{"formula": "dithallium triselenide", "sg": "C2/c, monoclinic", "xc": "DFT (PBEsol)", "volume of the unit cell [Å³]": 538.9, "number of atoms in the cell": 20}
{"formula": "Na2AgAuS2", "sg": "P-6m2", "xc": "DFT-LDA", "volume of the unit cell (Z = 1) [Å³]": 115.6}
{"formula": "rock-salt scandium monoantimonide", "sg": "Fm3̄m, cubic", "xc": "DFT (PBEsol)", "unit cell volume (8 atoms) [Å³]": 195.7, "volume per atom [Å³]": 24.46}
{"formula": "Ti5V", "sg": "P-62m", "xc": "PET-OMAD-S (machine-learned potential)", "unit cell volume (6 atoms) [Å³]": 96.43}
{"formula": "RhTe₆Cl₃", "sg": "R3̄c, rhombohedral", "xc": "r2SCAN+D4", "volume of the conventional unit cell (hexagonal axes) [Å³]": 1761, "number of formula units Z": 6}
{"formula": "InSeS", "sg": "P21/c", "xc": "r2SCAN meta-GGA", "unit cell volume (Z = 4) [Å³]": 318.6}
{"formula": "LiAgIn₂S₄", "sg": "I4̄, tetragonal", "xc": "HSE06 hybrid DFT", "conventional cell volume [Å³]": 381.4, "number of formula units Z": 2}
{"formula": "V₂MoO₈", "sg": "Cmm2, orthorhombic", "xc": "PET-MAD-S 1.6 (machine-learned potential)", "unit cell volume (22 atoms) [Å³]": 293.3}
{"formula": "HfV₂S₆", "sg": "P3̄1m, trigonal", "xc": "rVV10", "volume of the conventional unit cell (Z = 1) [Å³]": 175.7, "volume per atom [Å³]": 19.52}
{"formula": "HfZr5C3N3", "sg": "Cm", "xc": "r2SCAN meta-GGA", "unit-cell volume (Z = 2) [Å³]": 299.6, "volume per atom [Å³]": 12.48}
{"formula": "Mg₈Zn₈Si₁₆SbAs₃₁", "sg": "P1, triclinic", "xc": "r2SCANh", "volume of the conventional unit cell [Å³]": 1441, "number of formula units Z": 1, "volume per atom [Å³]": 22.52}
{"formula": "AlB₃N₂P₂", "sg": "P3m1, trigonal", "xc": "PBE+D3(BJ)", "unit cell volume (8 atoms) [Å³]": 84.99}
{"formula": "Ag₂CuSn", "sg": "P2₁/m, monoclinic", "xc": "PET-OMAD-S (machine-learned potential)", "unit-cell volume [Å³]": 133.8, "number of atoms in the cell": 8}
{"formula": "NiPdGe", "sg": "P4/nmm, tetragonal", "xc": "r2SCAN meta-GGA", "unit-cell volume [Å³]": 81.00, "number of atoms in the cell": 6}
{"formula": "RbCaInF₆", "sg": "Imma, orthorhombic", "xc": "r2SCAN meta-GGA", "volume of the conventional unit cell (Z = 4) [Å³]": 715.7, "volume per atom [Å³]": 19.88}
{"formula": "YTaBi₂O₈", "sg": "Cmm2, orthorhombic", "xc": "r2SCAN meta-GGA", "volume of the unit cell [Å³]": 340.3, "number of atoms in the cell": 24}